Computed values

Compound; Symmetry; Method; Result
Hf1 O4 Sr2; Pbam; r²SCAN; "conventional cell volume (14 atoms) 207.8 Å³; volume per atom 14.84 Å³"
La2MnSi2; Pbam; PBE; conventional cell volume (20 atoms) 470.2 Å³
Ba4 O12 W2 Zr1; R-3m; r²SCAN; "cell volume V (hexagonal axes) 854.4 Å³; number of atoms in the cell 57; volume per atom 14.99 Å³"
ordered Hg₀.₂₅Mg₀.₇₅S₀.₅Te₀.₅; Cm; PET-OMat-S (machine-learned potential); "volume of the conventional unit cell 464.0 Å³; number of atoms in the cell 16; volume per atom 29.00 Å³"
Mg4 O5 Zn1; I4/m; PBEsol; "unit cell volume 188.2 Å³; number of formula units Z 2"
In2B2P3As; R3m; PBEsol; cell volume (hexagonal axes, 24 atoms) 436.1 Å³
Ge2 Mo1 Ni3 Si2; Pm; PET-OMat-S (machine-learned potential); unit cell volume (Z = 1) 110.1 Å³
Cd1 Ge1 In2 O6; P-6m2; LDA; "unit cell volume 125.8 Å³; number of formula units Z 1"
4H-SnS₂; P6₃mc; HSE06+D3; "unit-cell volume 130.9 Å³; number of atoms in the cell 6"
Ba2 O6 Sn1 Ta1; P4/mmm; HSE06; "conventional cell volume 144.9 Å³; number of atoms in the cell 10"
Cu2 K1 Rb3 Sb2; Pm; PET-OMAD-S (machine-learned potential); "conventional cell volume 271.5 Å³; number of formula units Z 1"
Ba2CrThTe7; Pnma; r²SCAN+rVV10; "unit cell volume (Z = 4) 1489 Å³; volume per atom 33.85 Å³"